Calculated properties

Q: What does r²SCAN+rVV10 give for NiV<sub>2</sub>Se<sub>6</sub> (space group C2/m)?
A: The cell volume is 357.2 Å³, the number of atoms in the cell is 18 and the volume per atom is 19.84 Å³.

Q: What does PBE+D3 give for Zn<sub>2</sub>Mo<sub>3</sub>O<sub>8</sub> (space group P6<sub>3</sub>mc)?
A: The unit cell volume is 288.1 Å³ and the number of atoms in the cell is 26.

Q: What does r²SCAN+rVV10 give for sodium yttrium chloride (space group P-31c)?
A: The unit cell volume (20 atoms) is 495.8 Å³.

Q: What does r²SCAN+D3(BJ) give for MgLu<sub>3</sub>O (space group Pmmm)?
A: The unit cell volume is 104.5 Å³ and the number of atoms in the cell is 5.

Q: What does PBE give for InGaP<sub>2</sub> (space group Cm)?
A: The conventional cell volume is 575.1 Å³ and the number of atoms in the cell is 24.

Task: estimate the r²SCAN+rVV10 result for Ti<sub>2</sub>O<sub>3</sub>F<sub>2</sub>·4H<sub>2</sub>O (space group C2/m).
Answer: conventional cell volume 318.4 Å³ and number of atoms in the cell 38

Q: What does r²SCAN give for Y<sub>6</sub>SbAs<sub>2</sub>P<sub>3</sub> (space group C2/m)?
A: The unit cell volume is 590.9 Å³ and the number of atoms in the cell is 24.

Q: What does PET-MAD-S 1.6 (machine-learned potential) give for InGa<sub>4</sub>AlP<sub>6</sub> (space group Pmm2)?
A: The unit-cell volume (Z = 1) is 253.4 Å³.

Task: estimate the r²SCAN result for In<sub>5</sub>As<sub>2</sub>Sb<sub>3</sub> (space group R-3m).
Answer: volume of the unit cell (hexagonal axes) 783.9 Å³ and number of formula units Z 3

Q: What does r²SCAN+rVV10 give for MnRuCl6 (space group R3)?
A: The volume of the conventional unit cell (hexagonal axes, 24 atoms) is 539.8 Å³ and the volume per atom is 22.49 Å³.

Q: What does r²SCAN+rVV10 give for In<sub>2</sub>BiAs (space group I-42d)?
A: The cell volume V (Z = 4) is 521.6 Å³.

Q: What does r²SCAN+rVV10 give for Sc<sub>2</sub>PdAg (space group P4/mmm)?
A: The conventional cell volume is 75.00 Å³ and the number of formula units Z is 1.

Task: estimate the vdW-DF2 result for Ta<sub>2</sub>Co<sub>2</sub>AlP (space group I-42d).
Answer: unit cell volume 383.5 Å³ and number of atoms in the cell 24

Task: estimate the PBE result for Ag2Te (space group P212121).
Answer: unit-cell volume (12 atoms) 285.0 Å³

Task: estimate the r²SCAN+U result for Ca<sub>2</sub>TiWO<sub>6</sub> (space group P2<sub>1</sub>/c).
Answer: unit cell volume (20 atoms) 232.4 Å³

Q: What does r²SCAN give for Fe2Ir3 (space group R-3m)?
A: The unit-cell volume (hexagonal axes, Z = 3) is 203.1 Å³.

Q: What does PBE give for SnSiO<sub>4</sub> (space group C2)?
A: The volume of the conventional unit cell is 466.4 Å³, the number of formula units Z is 4 and the volume per atom is 19.44 Å³.

Task: estimate the r²SCAN result for Rb<sub>2</sub>TlInO<sub>4</sub> (space group P2/m).
Answer: conventional cell volume 129.3 Å³ and number of atoms in the cell 8

Q: What does r²SCAN give for fluorite-type manganese difluoride?
A: The volume of the unit cell is 137.2 Å³, the number of atoms in the cell is 12 and the volume per atom is 11.43 Å³.

Q: What does HSE06 give for ScAl<sub>3</sub>AsS<sub>3</sub> (space group Immm)?
A: The unit-cell volume (16 atoms) is 289.3 Å³.

Task: estimate the r²SCAN+D3(BJ)-ATM result for Cd<sub>3</sub>Hg<sub>3</sub>S<sub>2</sub>Se<sub>4</sub> (space group P3m1).
Answer: volume of the unit cell 332.1 Å³ and number of formula units Z 1

Q: What does r²SCAN give for Y5In3 (space group P63/mcm)?
A: The unit cell volume is 470.9 Å³ and the number of atoms in the cell is 16.

Q: What does PET-OMAD-S (machine-learned potential) give for Hf<sub>4</sub>Zr<sub>3</sub>Ti<sub>3</sub>Rh<sub>2</sub> (space group R-3m)?
A: The volume of the conventional unit cell (hexagonal axes) is 683.8 Å³ and the number of formula units Z is 3.

Q: What does r²SCAN+rVV10 give for kotulskite (palladium monotelluride) (space group P6<sub>3</sub>/mmc)?
A: The unit cell volume (Z = 2) is 85.96 Å³ and the volume per atom is 21.49 Å³.